| formula | symmetry | functional | remark | result |
|---|---|---|---|---|
| trigonal Ca2SrAs2 | P-3m1 | r2SCAN+SOC | - | unit cell volume (5 atoms) 153.0 Å³ |
| trigonal Al10NbW | P312 | HISS | - | unit cell volume (12 atoms) 185.4 Å³ |
| trigonal CuCo | P-3m1 | EAM (force field) | - | unit cell volume (6 atoms) 68.95 Å³ |
| WMoS2Te2 | Cm | PBE+D3(BJ) | - | unit cell volume (12 atoms) 243.1 Å³; volume per atom 20.25 Å³ |
| cubic indium monoselenide | F-43m | RPBE+D3 | - | unit cell volume (Z = 4) 285.3 Å³ |
| MoO3 | P4/nmm | GGA-PBEsol | - | unit cell volume (Z = 2) 112.0 Å³; volume per atom 13.99 Å³ |
| 2H-tungsten disulfide | P6_3/mmc | r2SCAN+D3(BJ) | - | unit cell volume (6 atoms) 107.8 Å³ |
| cubic In4P3N | P-43m | MACE-MPA-0 (machine-learned potential) | - | unit cell volume 187.4 Å³; number of atoms in the cell 8 |
| orthorhombic InSc2N3 | Immm | PET-OMAD-S (machine-learned potential) | - | unit cell volume 139.4 Å³; number of formula units Z 2 |
| orthorhombic BiMn2AsO6 | Cmc2_1 | PBE+U | - | unit cell volume (40 atoms) 569.2 Å³ |
| rocksalt silver chloride | - | r2SCAN+rVV10 | - | unit cell volume 166.4 Å³; number of atoms in the cell 8 |
| orthorhombic Sn3CSi2 | Imm2 | r²SCAN | - | unit cell volume (12 atoms) 292.2 Å³ |
| rhombohedral lutetium oxyfluoride | R-3m | GGA-PBEsol | - | unit cell volume (hexagonal axes, Z = 6) 222.0 Å³ |
| Ti2PdNi3Al2 | P-4m2 | GGA-PBEsol | - | unit cell volume 104.0 Å³; number of formula units Z 1 |
| rhombohedral Ga2InB2As5 | R3m | BEEF-vdW | - | unit cell volume (hexagonal axes) 633.2 Å³; number of atoms in the cell 30; volume per atom 21.11 Å³ |
| tetragonal RuHfZr4 | P4/mmm | TM | - | unit cell volume (6 atoms) 124.5 Å³ |
| tetragonal tungsten carbide | P4/nmm | GGA-PBEsol | - | unit cell volume 41.19 Å³; number of formula units Z 2 |
| tetragonal GaBiO2S | P4mm | GGA-PBEsol | - | unit cell volume 79.88 Å³; number of atoms in the cell 5 |
| tetragonal Nb5Ta4Hf | P4/mmm | PET-OMat-S (machine-learned potential) | - | unit cell volume 186.4 Å³; number of atoms in the cell 10 |
| monoclinic IrPtBa2O6 | C2/m | r²SCAN | - | unit cell volume (20 atoms) 308.4 Å³ |
| tetragonal MoZr2Si2 | P4/mbm | SG4 | - | unit cell volume (Z = 2) 167.4 Å³ |
| monoclinic IrYb3C4 | C2/m | r2SCAN+rVV10 | - | unit cell volume 241.0 Å³; number of formula units Z 2; volume per atom 15.06 Å³ |
| monoclinic AgPuO5P | C2/c | r²SCAN | - | unit cell volume (Z = 4) 479.7 Å³; volume per atom 14.99 Å³ |
| ZrMnPt6 | P4/mmm | r²SCAN | - | unit cell volume 125.1 Å³; number of formula units Z 1; volume per atom 15.64 Å³ |
| Ag2CoSnS4 | I-42m | r2SCAN+rVV10 | not the ground state | unit cell volume 354.4 Å³; number of atoms in the cell 16; volume per atom 22.15 Å³ |
| tetragonal PbSnNa2I6 | P4/mmm | GGA-PBE | - | unit cell volume (10 atoms) 505.4 Å³; volume per atom 50.54 Å³ |
| trigonal Mo2Nb | P-3m1 | GGA-PBE | - | unit cell volume (3 atoms) 49.27 Å³ |
| rhombohedral K6O7C2 | R-3 | r²SCAN | - | unit cell volume (hexagonal axes) 779.4 Å³; number of formula units Z 3 |
| monoclinic Pb2K2SeS2 | C2/m | r2SCAN+rVV10 | - | unit cell volume 449.8 Å³; number of atoms in the cell 14 |
| orthorhombic thallium iodide | Cmcm | GGA-PBEsol | - | unit cell volume (Z = 4) 295.4 Å³; volume per atom 36.92 Å³ |
| hexagonal Mo3NaS6 | P6_322 | r2SCAN+rVV10 | - | unit cell volume 392.6 Å³; number of formula units Z 2 |
| orthorhombic Sc4BS3 | Cmmm | HSE | - | unit cell volume 272.6 Å³; number of formula units Z 2 |